crystal & theory & remark & result \\
\hline
amorphous B68H32 at 1.469 g/cm³ & r²SCAN+rVV10 & a learned potential made the glass; this method failed its lab check; its conductivities tend to be low & thermal conductivity (Allen-Feldman, 100 K) 0.200 W/mK; thermal conductivity (Allen-Feldman, 150 K) 0.285 W/mK; thermal conductivity (Allen-Feldman, 200 K) 0.363 W/mK; thermal conductivity (Allen-Feldman, 250 K) 0.431 W/mK; thermal conductivity (Allen-Feldman, 400 K) 0.571 W/mK; thermal conductivity (Allen-Feldman, 500 K) 0.624 W/mK \\
amorphous InZnO (atomic ratio In:Zn:O = 28.6:14.3:57.1) & r²SCAN+rVV10 & a learned potential made the glass; this method failed its lab check; its conductivities tend to be low & thermal conductivity (Allen-Feldman, 100 K) 0.454 W/mK; thermal conductivity (Allen-Feldman, 150 K) 0.591 W/mK; thermal conductivity (Allen-Feldman, 200 K) 0.685 W/mK; thermal conductivity (Allen-Feldman, 250 K) 0.748 W/mK; thermal conductivity (Allen-Feldman, 400 K) 0.842 W/mK; thermal conductivity (Allen-Feldman, 500 K) 0.869 W/mK \\
amorphous titanium niobium oxide (Nb/(Ti+Nb) = 0.2) & r²SCAN+rVV10 & a learned potential made the glass; this method failed its lab check; its conductivities tend to be low & thermal conductivity (Allen-Feldman, 100 K) 0.513 W/mK; thermal conductivity (Allen-Feldman, 150 K) 0.750 W/mK; thermal conductivity (Allen-Feldman, 200 K) 0.922 W/mK; thermal conductivity (Allen-Feldman, 250 K) 1.05 W/mK; thermal conductivity (Allen-Feldman, 400 K) 1.25 W/mK; thermal conductivity (Allen-Feldman, 500 K) 1.31 W/mK \\
amorphous Si-Al-O-N (cation ratio Si:Al = 82:18, N/(N+O) = 0.68) & r²SCAN+rVV10 & a learned potential made the glass; this method failed its lab check; its conductivities tend to be low & thermal conductivity (Allen-Feldman, 600 K) 1.64 W/mK \\
amorphous zirconium silicon hafnium oxide (Zr0.49Si0.35Hf0.16O2) & r²SCAN+rVV10 & a learned potential made the glass; this method failed its lab check; its conductivities tend to be low & thermal conductivity (Allen-Feldman, 100 K) 0.390 W/mK; thermal conductivity (Allen-Feldman, 150 K) 0.545 W/mK; thermal conductivity (Allen-Feldman, 200 K) 0.657 W/mK; thermal conductivity (Allen-Feldman, 250 K) 0.737 W/mK; thermal conductivity (Allen-Feldman, 400 K) 0.874 W/mK; thermal conductivity (Allen-Feldman, 500 K) 0.919 W/mK \\
amorphous Si0.495C0.505:H (7 at.% H, 2.418 g/cc) & r²SCAN+rVV10 & a learned potential made the glass; the glass is under strong stress; this method failed its lab check; its conductivities tend to be low & thermal conductivity (Allen-Feldman, 100 K) 0.455 W/mK; thermal conductivity (Allen-Feldman, 150 K) 0.714 W/mK; thermal conductivity (Allen-Feldman, 200 K) 0.897 W/mK; thermal conductivity (Allen-Feldman, 250 K) 1.02 W/mK; thermal conductivity (Allen-Feldman, 400 K) 1.22 W/mK; thermal conductivity (Allen-Feldman, 500 K) 1.28 W/mK \\
amorphous Zr2Al2O7 & r²SCAN+rVV10 & a learned potential made the glass; this method failed its lab check; its conductivities tend to be low & thermal conductivity (Allen-Feldman, 100 K) 0.481 W/mK; thermal conductivity (Allen-Feldman, 150 K) 0.716 W/mK; thermal conductivity (Allen-Feldman, 200 K) 0.894 W/mK; thermal conductivity (Allen-Feldman, 250 K) 1.02 W/mK; thermal conductivity (Allen-Feldman, 400 K) 1.24 W/mK; thermal conductivity (Allen-Feldman, 500 K) 1.31 W/mK \\
amorphous LaPbOx (La:Pb = 50:50) & r²SCAN+rVV10 & a learned potential made the glass; the cells have voids; this method failed its lab check; its conductivities tend to be low & thermal conductivity (Allen-Feldman, 600 K) 0.505 W/mK \\
amorphous NbTiPbOx (Nb:Ti:Pb = 67:20:13) & r²SCAN+rVV10 & a learned potential made the glass; this method failed its lab check; its conductivities tend to be low & thermal conductivity (Allen-Feldman, 100 K) 0.360 W/mK; thermal conductivity (Allen-Feldman, 150 K) 0.497 W/mK; thermal conductivity (Allen-Feldman, 200 K) 0.596 W/mK; thermal conductivity (Allen-Feldman, 250 K) 0.668 W/mK; thermal conductivity (Allen-Feldman, 400 K) 0.789 W/mK; thermal conductivity (Allen-Feldman, 500 K) 0.828 W/mK \\
amorphous aluminum yttrium oxide (Al0.77Y0.23O1.5) & r²SCAN+rVV10 & a learned potential made the glass; this method failed its lab check; its conductivities tend to be low & thermal conductivity (Allen-Feldman, 600 K) 1.42 W/mK \\
amorphous Ag–Sb–Se–S (20 at.% Ag, 23 at.% Sb, 7 at.% Se and 50 at.% S) & r²SCAN+rVV10 & a learned potential made the glass; this method failed its lab check; its conductivities tend to be low & thermal conductivity (Allen-Feldman, 600 K) 0.221 W/mK \\
amorphous SiAlCaOx (Si:Al:Ca = 62:22:16) & r²SCAN+rVV10 & a learned potential made the glass; this method failed its lab check; its conductivities tend to be low & thermal conductivity (Allen-Feldman, 100 K) 0.457 W/mK; thermal conductivity (Allen-Feldman, 150 K) 0.640 W/mK; thermal conductivity (Allen-Feldman, 200 K) 0.767 W/mK; thermal conductivity (Allen-Feldman, 250 K) 0.858 W/mK; thermal conductivity (Allen-Feldman, 400 K) 1.02 W/mK; thermal conductivity (Allen-Feldman, 500 K) 1.07 W/mK \\
amorphous Al-Hf-O-N (cation ratio Al:Hf = 54:46, N/(N+O) = 0.17) & r²SCAN+rVV10 & a learned potential made the glass; this method failed its lab check; its conductivities tend to be low & thermal conductivity (Allen-Feldman, 600 K) 1.06 W/mK \\
amorphous B0.301C0.699:H (7 at.% H, 1.862 g/cc) & r²SCAN+rVV10 & a learned potential made the glass; this method failed its lab check; its conductivities tend to be low & thermal conductivity (Allen-Feldman, 100 K) 0.420 W/mK; thermal conductivity (Allen-Feldman, 150 K) 0.732 W/mK; thermal conductivity (Allen-Feldman, 200 K) 1.03 W/mK; thermal conductivity (Allen-Feldman, 250 K) 1.29 W/mK; thermal conductivity (Allen-Feldman, 400 K) 1.82 W/mK; thermal conductivity (Allen-Feldman, 500 K) 2.02 W/mK \\
amorphous B–C (47 at.% B and 53 at.% C, 2.710 g/cc) & r²SCAN+rVV10 & a learned potential made the glass; this method failed its lab check; its conductivities tend to be low & thermal conductivity (Allen-Feldman, 600 K) 2.78 W/mK \\
amorphous Si61Ba26La13 oxynitride with 13% N & r²SCAN+rVV10 & a learned potential made the glass; this method failed its lab check; its conductivities tend to be low & thermal conductivity (Allen-Feldman, 100 K) 0.312 W/mK; thermal conductivity (Allen-Feldman, 150 K) 0.406 W/mK; thermal conductivity (Allen-Feldman, 200 K) 0.472 W/mK; thermal conductivity (Allen-Feldman, 250 K) 0.521 W/mK; thermal conductivity (Allen-Feldman, 400 K) 0.608 W/mK; thermal conductivity (Allen-Feldman, 500 K) 0.639 W/mK \\
amorphous YZrLuTiOx (Y:Zr:Lu:Ti = 51:29:12:8) & r²SCAN+rVV10 & a learned potential made the glass; this method failed its lab check; its conductivities tend to be low & thermal conductivity (Allen-Feldman, 100 K) 0.458 W/mK; thermal conductivity (Allen-Feldman, 150 K) 0.638 W/mK; thermal conductivity (Allen-Feldman, 200 K) 0.763 W/mK; thermal conductivity (Allen-Feldman, 250 K) 0.849 W/mK; thermal conductivity (Allen-Feldman, 400 K) 0.978 W/mK; thermal conductivity (Allen-Feldman, 500 K) 1.02 W/mK \\
amorphous Si–Sb–Te (15 at.% Si, 21 at.% Sb and 64 at.% Te) & r²SCAN+rVV10 & a learned potential made the glass; this method failed its lab check; its conductivities tend to be low & thermal conductivity (Allen-Feldman, 100 K) 0.118 W/mK; thermal conductivity (Allen-Feldman, 150 K) 0.123 W/mK; thermal conductivity (Allen-Feldman, 200 K) 0.125 W/mK; thermal conductivity (Allen-Feldman, 250 K) 0.125 W/mK; thermal conductivity (Allen-Feldman, 400 K) 0.127 W/mK; thermal conductivity (Allen-Feldman, 500 K) 0.127 W/mK \\
amorphous LaSiOx (La:Si = 58:42) & r²SCAN+rVV10 & a learned potential made the glass; this method failed its lab check; its conductivities tend to be low & thermal conductivity (Allen-Feldman, 100 K) 0.360 W/mK; thermal conductivity (Allen-Feldman, 150 K) 0.467 W/mK; thermal conductivity (Allen-Feldman, 200 K) 0.539 W/mK; thermal conductivity (Allen-Feldman, 250 K) 0.589 W/mK; thermal conductivity (Allen-Feldman, 400 K) 0.671 W/mK; thermal conductivity (Allen-Feldman, 500 K) 0.698 W/mK \\
amorphous C90B5N5 at 3.092 g/cm³ & r²SCAN+rVV10 & a learned potential made the glass; this method failed its lab check; its conductivities tend to be low & thermal conductivity (Allen-Feldman, 600 K) 3.47 W/mK \\
amorphous silicon strontium oxide (Sr/(Si+Sr) = 0.11) & r²SCAN+rVV10 & a learned potential made the glass; this method failed its lab check; its conductivities tend to be low & thermal conductivity (Allen-Feldman, 600 K) 1.01 W/mK \\
amorphous SiBZnOx (Si:B:Zn = 54:36:10) & r²SCAN+rVV10 & a learned potential made the glass; the cells have voids; this method failed its lab check; its conductivities tend to be low & thermal conductivity (Allen-Feldman, 100 K) 0.384 W/mK; thermal conductivity (Allen-Feldman, 150 K) 0.518 W/mK; thermal conductivity (Allen-Feldman, 200 K) 0.613 W/mK; thermal conductivity (Allen-Feldman, 250 K) 0.684 W/mK; thermal conductivity (Allen-Feldman, 400 K) 0.819 W/mK; thermal conductivity (Allen-Feldman, 500 K) 0.871 W/mK \\
amorphous In71Ga23Sn6 oxide & r²SCAN+rVV10 & a learned potential made the glass; this method failed its lab check; its conductivities tend to be low & thermal conductivity (Allen-Feldman, 600 K) 0.891 W/mK \\
amorphous HfGaOx (Hf:Ga = 70:30) & r²SCAN+rVV10 & a learned potential made the glass; this method failed its lab check; its conductivities tend to be low & thermal conductivity (Allen-Feldman, 100 K) 0.401 W/mK; thermal conductivity (Allen-Feldman, 150 K) 0.550 W/mK; thermal conductivity (Allen-Feldman, 200 K) 0.661 W/mK; thermal conductivity (Allen-Feldman, 250 K) 0.742 W/mK; thermal conductivity (Allen-Feldman, 400 K) 0.876 W/mK; thermal conductivity (Allen-Feldman, 500 K) 0.917 W/mK \\
amorphous Ge–Te–Se (24 at.% Ge, 40 at.% Te and 36 at.% Se) & r²SCAN+rVV10 & a learned potential made the glass; this method failed its lab check; its conductivities tend to be low & thermal conductivity (Allen-Feldman, 600 K) 0.123 W/mK \\
amorphous Ga75Ge25 oxide & r²SCAN+rVV10 & a learned potential made the glass; this method failed its lab check; its conductivities tend to be low & thermal conductivity (Allen-Feldman, 100 K) 0.452 W/mK; thermal conductivity (Allen-Feldman, 150 K) 0.605 W/mK; thermal conductivity (Allen-Feldman, 200 K) 0.706 W/mK; thermal conductivity (Allen-Feldman, 250 K) 0.775 W/mK; thermal conductivity (Allen-Feldman, 400 K) 0.885 W/mK; thermal conductivity (Allen-Feldman, 500 K) 0.919 W/mK \\
amorphous SnSiGaOx (Sn:Si:Ga = 53:27:20) & r²SCAN+rVV10 & a learned potential made the glass; this method failed its lab check; its conductivities tend to be low & thermal conductivity (Allen-Feldman, 600 K) 0.777 W/mK \\
amorphous SiC (atomic ratio Si:C = 55:45, 2.680 g/cc) & r²SCAN+rVV10 & a learned potential made the glass; this method failed its lab check; its conductivities tend to be low & thermal conductivity (Allen-Feldman, 100 K) 0.502 W/mK; thermal conductivity (Allen-Feldman, 150 K) 0.789 W/mK; thermal conductivity (Allen-Feldman, 200 K) 0.987 W/mK; thermal conductivity (Allen-Feldman, 250 K) 1.12 W/mK; thermal conductivity (Allen-Feldman, 400 K) 1.32 W/mK; thermal conductivity (Allen-Feldman, 500 K) 1.38 W/mK \\
amorphous In19Te81 & r²SCAN+rVV10 & a learned potential made the glass; this method failed its lab check; its conductivities tend to be low & thermal conductivity (Allen-Feldman, 600 K) 0.136 W/mK \\
amorphous In62Ge18Sn13Zn7 oxide & r²SCAN+rVV10 & a learned potential made the glass; this method failed its lab check; its conductivities tend to be low & thermal conductivity (Allen-Feldman, 100 K) 0.430 W/mK; thermal conductivity (Allen-Feldman, 150 K) 0.556 W/mK; thermal conductivity (Allen-Feldman, 200 K) 0.640 W/mK; thermal conductivity (Allen-Feldman, 250 K) 0.697 W/mK; thermal conductivity (Allen-Feldman, 400 K) 0.785 W/mK; thermal conductivity (Allen-Feldman, 500 K) 0.811 W/mK \\
amorphous In71W16Zn13 oxide & r²SCAN+rVV10 & a learned potential made the glass; this method failed its lab check; its conductivities tend to be low & thermal conductivity (Allen-Feldman, 100 K) 0.416 W/mK; thermal conductivity (Allen-Feldman, 150 K) 0.537 W/mK; thermal conductivity (Allen-Feldman, 200 K) 0.620 W/mK; thermal conductivity (Allen-Feldman, 250 K) 0.677 W/mK; thermal conductivity (Allen-Feldman, 400 K) 0.764 W/mK; thermal conductivity (Allen-Feldman, 500 K) 0.791 W/mK \\
amorphous Si–Te–Se (29 at.% Si, 31 at.% Te and 40 at.% Se) & r²SCAN+rVV10 & a learned potential made the glass; this method failed its lab check; its conductivities tend to be low & thermal conductivity (Allen-Feldman, 600 K) 0.126 W/mK \\